MoCrNi2 [I4/mmm] was studied in r2SCAN, where its net magnetization equals 0.0 μB per atom.
SrLaTiO4 [Aem2] was studied in r2SCAN+U, where its net magnetization equals 0.1 μB per atom.